First-principles data

BaLaF5 (space group C2/c)
functional: r2SCAN+rVV10
bulk modulus: 69 GPa

BeCo2O4 (space group Fd-3m)
functional: DFT (r2SCAN)
bulk modulus: 247 GPa

Ta2VN3 (space group P-6m2)
functional: PET-OMAD-S (machine-learned potential)
bulk modulus: 315 GPa

MoAlN2 (space group P3m1)
functional: PET-OMat-S (machine-learned potential)
bulk modulus: 210 GPa

ScAl2N3 (space group I-4m2)
functional: SevenNet-0 (machine-learned potential)
bulk modulus: 186 GPa

Ti2CN (space group P4/mmm)
functional: DFT (LDA)
bulk modulus: 303 GPa

ordered Sc0.125In0.125Ga0.5Al0.25N (space group I-4m2)
functional: MACE-MPA-0 (machine-learned potential)
bulk modulus: 159 GPa

antifluorite Na2Se (space group Fm-3m)
functional: DFT-PBEsol
bulk modulus: 25 GPa

Y2Ir5P2 (space group R-3m)
functional: DFT (r2SCAN)
bulk modulus: 215 GPa

BaPb2As2 (space group P-3m1)
functional: DFT-PBE
bulk modulus: 33 GPa

rock-salt RbF (space group Fm-3m)
functional: DFT-PBE
bulk modulus: 25 GPa
measured: bulk modulus 26.2 GPa (NaCl structure, 298 K, adiabatic)

zinc-blende CdS (space group F-43m)
functional: DFT-PBEsol
bulk modulus: 62 GPa
measured: CdS (wurtzite, P63mc): bulk modulus 62.6 GPa

half-Heusler ZrRuTe
functional: DFT (r2SCAN)
bulk modulus: 151 GPa

InAl2N2Sb (space group I-4m2)
functional: PET-OMAD-S (machine-learned potential)
bulk modulus: 104 GPa

RbVO3 (space group Pbcm)
functional: r2SCAN+rVV10
bulk modulus: 34 GPa
measured: bulk modulus 42.9 GPa (single crystal, isothermal, linear P-V fit, single-crystal XRD)

TmCoNi3B4 (space group Pmn2_1)
functional: DFT-PBE
bulk modulus: 217 GPa